According to r2SCAN, orthorhombic BaGa2Te4 (No. 66) has a unit-cell volume (28 atoms) of 1009 Å³ and a volume per atom of 36.05 Å³.
According to vdW-DF-cx, cubic Ir7Hg (No. 225) has a conventional cell volume (32 atoms) of 469.0 Å³ and a volume per atom of 14.66 Å³.
At the WC level, LiAgF2 (Pmn21) shows a unit cell volume (Z = 2) of 104.0 Å³.
At the r2SCAN level, tetragonal Y3Ru2In (No. 123) shows a cell volume V of 131.6 Å³ and a number of atoms in the cell of 6.
According to r2SCAN+rVV10, tetragonal Hf2GeAs3 (No. 115) has a unit-cell volume of 110.6 Å³ and a number of atoms in the cell of 6.
According to PET-OMat-S (machine-learned potential), Hf2Nb2CN3 (Pmm2) has a unit cell volume of 92.34 Å³ and a number of formula units Z of 1.
At the SevenNet-l3i5 (machine-learned potential) level, Zn2Ge2AsP3 (C2) shows a conventional cell volume of 339.7 Å³, a number of atoms in the cell of 16 and a volume per atom of 21.23 Å³.
At the PBEsol level, cubic Nb15Sn (No. 221) shows a unit-cell volume (Z = 1) of 282.9 Å³.